Calculated properties

1. Ca-Zn-Al compound CaZn6Al (P4/mmm, tetragonal): r²SCAN unscreened Drude ħω_p 6.96 eV, minimum unscreened plasma energy over polarizations 5.87 eV, ħω of the lowest plasmon 12.00 eV, plasmonic quality factor −ε_1/ε_2 at 633 nm 0.98, solar-weighted absorptance of an optically thick sample 23 %, luminous transmittance of a 10 nm thick film 27 %
2. Nb6C3N (R3, rhombohedral): r²SCAN unscreened Drude ħω_p 3.27 eV, minimum unscreened plasma energy over polarizations 3.02 eV, ħω of the lowest plasmon 19.77 eV, solar-weighted absorptance of an optically thick sample 43 %, luminous transmittance of a 10 nm thick film 19 %, width of the hyperbolic frequency range 0.00 eV
3. Hf-Rh-Pd-Ga compound HfRhPdGa (F-43m, cubic): r²SCAN unscreened Drude ħω_p 4.71 eV, ħω of the lowest plasmon 14.64 eV, solar-weighted absorptance of an optically thick sample 47 %, luminous transmittance of a 10 nm thick film 41 %, mean imaginary part of the interband dielectric function from 800 to 2500 nm 26
4. AcH2 (actinium dihydride) (Fm-3m, cubic): r²SCAN unscreened Drude ħω_p 4.07 eV, ħω of the lowest plasmon 1.44 eV, interband absorption onset energy 1.94 eV, width Δ(ħω) of the transparency band above the plasmon 0.51 eV, solar-weighted absorptance of an optically thick sample 54 %, luminous transmittance of a 10 nm thick film 38 %
5. Ti-Pd-Al compound TiPd6Al5 (Immm, orthorhombic): r²SCAN unscreened Drude ħω_p 4.07 eV, minimum unscreened plasma energy over polarizations 3.10 eV, ħω of the lowest plasmon 16.96 eV, plasmonic quality factor −ε_1/ε_2 at 633 nm 0.57, solar-weighted absorptance of an optically thick sample 37 %, luminous transmittance of a 10 nm thick film 31 %
6. Nb-Pd-Pt compound Nb2Pd8Pt (C2/m, monoclinic): r²SCAN unscreened Drude ħω_p 2.77 eV, minimum unscreened plasma energy over polarizations 2.55 eV, ħω of the lowest plasmon 9.12 eV, solar-weighted absorptance of an optically thick sample 37 %, luminous transmittance of a 10 nm thick film 12 %, width of the hyperbolic frequency range 0.00 eV
7. Y6NiS5 (C2/m): r²SCAN unscreened Drude ħω_p 1.74 eV, minimum unscreened plasma energy over polarizations 1.64 eV, ħω of the lowest plasmon 12.81 eV, plasmonic quality factor −ε_1/ε_2 at 633 nm 0.19, solar-weighted absorptance of an optically thick sample 53 %, luminous transmittance of a 10 nm thick film 52 %
8. Mg-Pd-Ag-Au compound Mg4Pd2AgAu (R-3m, rhombohedral): r²SCAN unscreened Drude ħω_p 7.75 eV, minimum unscreened plasma energy over polarizations 7.67 eV, ħω of the lowest plasmon 13.91 eV, plasmonic quality factor −ε_1/ε_2 at 633 nm 2.1, solar-weighted absorptance of an optically thick sample 19 %, luminous transmittance of a 10 nm thick film 41 %
9. Pt-Au-Bi compound Pt3AuBi8 (R-3, rhombohedral): r2SCAN+rVV10 unscreened Drude ħω_p 3.80 eV, ħω of the lowest plasmon 14.19 eV, plasmonic quality factor −ε_1/ε_2 at 633 nm 0.10, solar-weighted absorptance of an optically thick sample 35 %, luminous transmittance of a 10 nm thick film 13 %, width of the hyperbolic frequency range 0.00 eV
10. La-Ru-Sn compound LaRuSn (Pnma, orthorhombic): r²SCAN unscreened Drude ħω_p 2.64 eV, minimum unscreened plasma energy over polarizations 2.27 eV, ħω of the lowest plasmon 14.12 eV, solar-weighted absorptance of an optically thick sample 48 %, luminous transmittance of a 10 nm thick film 24 %, width of the hyperbolic frequency range 0.00 eV
11. Ir-Pt-Zn compound IrPt3Zn4 (P4/mmm, tetragonal): r²SCAN unscreened Drude ħω_p 6.78 eV, minimum unscreened plasma energy over polarizations 6.71 eV, ħω of the lowest plasmon 16.79 eV, plasmonic quality factor −ε_1/ε_2 at 633 nm 0.53, solar-weighted absorptance of an optically thick sample 33 %, luminous transmittance of a 10 nm thick film 32 %
12. Y-Zn compound YZn11 (I41/amd, tetragonal): r²SCAN unscreened Drude ħω_p 4.06 eV, minimum unscreened plasma energy over polarizations 3.79 eV, ħω of the lowest plasmon 12.58 eV, solar-weighted absorptance of an optically thick sample 33 %, luminous transmittance of a 10 nm thick film 8 %, width of the hyperbolic frequency range 0.00 eV
13. Zr-Pt-Zn compound Zr6PtZn (I4/mmm, tetragonal): r²SCAN unscreened Drude ħω_p 2.93 eV, minimum unscreened plasma energy over polarizations 2.68 eV, ħω of the lowest plasmon 16.20 eV, plasmonic quality factor −ε_1/ε_2 at 633 nm 0.41, solar-weighted absorptance of an optically thick sample 36 %, luminous transmittance of a 10 nm thick film 22 %
14. Nb2RuB2 (P4/mbm): r²SCAN unscreened Drude ħω_p 4.37 eV, minimum unscreened plasma energy over polarizations 4.00 eV, ħω of the lowest plasmon 22.89 eV, solar-weighted absorptance of an optically thick sample 40 %, luminous transmittance of a 10 nm thick film 20 %, width of the hyperbolic frequency range 0.00 eV
15. La-Au-Zn compound La2Au5Zn5 (Pmmm, orthorhombic): r²SCAN unscreened Drude ħω_p 4.82 eV, minimum unscreened plasma energy over polarizations 4.29 eV, ħω of the lowest plasmon 10.45 eV, plasmonic quality factor −ε_1/ε_2 at 633 nm 0.72, solar-weighted absorptance of an optically thick sample 32 %, luminous transmittance of a 10 nm thick film 34 %
16. Ca-Cu compound CaCu (Pnma, orthorhombic): r²SCAN unscreened Drude ħω_p 4.50 eV, minimum unscreened plasma energy over polarizations 3.59 eV, ħω of the lowest plasmon 8.91 eV, plasmonic quality factor −ε_1/ε_2 at 633 nm 1.0, solar-weighted absorptance of an optically thick sample 31 %, luminous transmittance of a 10 nm thick film 44 %
17. filled beta-manganese Mo3Co2N: r²SCAN unscreened Drude ħω_p 1.71 eV, solar-weighted absorptance of an optically thick sample 36 %, luminous transmittance of a 10 nm thick film 12 %, mean imaginary part of the interband dielectric function from 800 to 2500 nm 63
18. Ca-Cu-Au compound Ca5Cu2Au (I4/mcm, tetragonal): r²SCAN unscreened Drude ħω_p 3.15 eV, minimum unscreened plasma energy over polarizations 2.97 eV, ħω of the lowest plasmon 4.46 eV, width Δ(ħω) of the transparency band above the plasmon 0.00 eV, plasmonic quality factor −ε_1/ε_2 at 633 nm 1.1, solar-weighted absorptance of an optically thick sample 31 %
19. MgZr2Pd2 (P4/mbm): r²SCAN unscreened Drude ħω_p 3.24 eV, minimum unscreened plasma energy over polarizations 2.81 eV, ħω of the lowest plasmon 13.02 eV, solar-weighted absorptance of an optically thick sample 41 %, luminous transmittance of a 10 nm thick film 22 %, width of the hyperbolic frequency range 0.00 eV
20. Ba-Pd-Zn-Sn compound Ba2Pd4Zn3Sn (P-4m2, tetragonal): r²SCAN unscreened Drude ħω_p 4.10 eV, minimum unscreened plasma energy over polarizations 2.48 eV, ħω of the lowest plasmon 10.25 eV, plasmonic quality factor −ε_1/ε_2 at 633 nm 0.66, solar-weighted absorptance of an optically thick sample 35 %, luminous transmittance of a 10 nm thick film 36 %
21. magnesium rhodium aluminum silicide Mg4Rh2AlSi (P-6m2, hexagonal): r²SCAN unscreened Drude ħω_p 5.44 eV, minimum unscreened plasma energy over polarizations 1.88 eV, ħω of the lowest plasmon 15.23 eV, solar-weighted absorptance of an optically thick sample 42 %, luminous transmittance of a 10 nm thick film 29 %, width of the hyperbolic frequency range 0.19 eV
22. sodium vanadium bromide NaV2Br6 (C2/m, monoclinic): r2SCAN+U+rVV10 unscreened Drude ħω_p 0.42 eV, minimum unscreened plasma energy over polarizations 0.22 eV, ħω of the lowest plasmon 0.55 eV, width Δ(ħω) of the transparency band above the plasmon 3.62 eV, solar-weighted absorptance of an optically thick sample 88 %, luminous transmittance of a 10 nm thick film 93 %
23. Sc4Mg3In2 (P-3m1): r²SCAN unscreened Drude ħω_p 2.27 eV, ħω of the lowest plasmon 12.32 eV, plasmonic quality factor −ε_1/ε_2 at 633 nm 0.34, solar-weighted absorptance of an optically thick sample 42 %, luminous transmittance of a 10 nm thick film 33 %, width of the hyperbolic frequency range 0.00 eV
24. Sc2IrGa6 (Cmmm): r²SCAN unscreened Drude ħω_p 3.92 eV, minimum unscreened plasma energy over polarizations 3.26 eV, ħω of the lowest plasmon 15.17 eV, solar-weighted absorptance of an optically thick sample 43 %, luminous transmittance of a 10 nm thick film 25 %, width of the hyperbolic frequency range 0.00 eV
25. Ta-Nb-Rh compound Ta14NbRh (Cmmm, orthorhombic): r²SCAN unscreened Drude ħω_p 5.38 eV, minimum unscreened plasma energy over polarizations 4.18 eV, ħω of the lowest plasmon 22.15 eV, plasmonic quality factor −ε_1/ε_2 at 633 nm 0.36, solar-weighted absorptance of an optically thick sample 33 %, luminous transmittance of a 10 nm thick film 26 %
26. La-Mg-Al compound LaMg3Al8 (P3m1, trigonal): r²SCAN unscreened Drude ħω_p 4.31 eV, minimum unscreened plasma energy over polarizations 3.24 eV, ħω of the lowest plasmon 13.92 eV, plasmonic quality factor −ε_1/ε_2 at 633 nm 0.64, solar-weighted absorptance of an optically thick sample 23 %, luminous transmittance of a 10 nm thick film 12 %
27. Sc-Ta-Fe compound Sc2TaFe (P4mm, tetragonal): r²SCAN unscreened Drude ħω_p 2.94 eV, minimum unscreened plasma energy over polarizations 2.18 eV, ħω of the lowest plasmon 14.78 eV, plasmonic quality factor −ε_1/ε_2 at 633 nm 0.05, solar-weighted absorptance of an optically thick sample 43 %, luminous transmittance of a 10 nm thick film 27 %
28. Zr-In-Pb compound Zr5InPb3 (P63/mcm, hexagonal): r²SCAN unscreened Drude ħω_p 2.64 eV, minimum unscreened plasma energy over polarizations 1.94 eV, ħω of the lowest plasmon 15.75 eV, solar-weighted absorptance of an optically thick sample 48 %, luminous transmittance of a 10 nm thick film 26 %, width of the hyperbolic frequency range 0.00 eV
29. Sc-Rh-Au compound ScRhAu2 (I-4m2, tetragonal): r²SCAN unscreened Drude ħω_p 4.35 eV, minimum unscreened plasma energy over polarizations 3.81 eV, ħω of the lowest plasmon 10.68 eV, solar-weighted absorptance of an optically thick sample 45 %, luminous transmittance of a 10 nm thick film 21 %, width of the hyperbolic frequency range 0.00 eV
30. La8C3NCl4 (R-3m, rhombohedral): r²SCAN unscreened Drude ħω_p 3.08 eV, minimum unscreened plasma energy over polarizations 1.34 eV, ħω of the lowest plasmon 11.42 eV, solar-weighted absorptance of an optically thick sample 61 %, luminous transmittance of a 10 nm thick film 70 %, width of the hyperbolic frequency range 0.85 eV
31. niobium bismuth antimonide Nb12Bi3Sb (Pmmm, orthorhombic): r²SCAN unscreened Drude ħω_p 2.10 eV, ħω of the lowest plasmon 19.73 eV, solar-weighted absorptance of an optically thick sample 40 %, luminous transmittance of a 10 nm thick film 14 %, width of the hyperbolic frequency range 0.00 eV, mean imaginary part of the interband dielectric function from 800 to 2500 nm 48
32. CuAu-type NiPt: r²SCAN unscreened Drude ħω_p 7.28 eV, minimum unscreened plasma energy over polarizations 6.91 eV, plasmonic quality factor −ε_1/ε_2 at 633 nm 0.74, solar-weighted absorptance of an optically thick sample 27 %, luminous transmittance of a 10 nm thick film 19 %, width of the hyperbolic frequency range 0.00 eV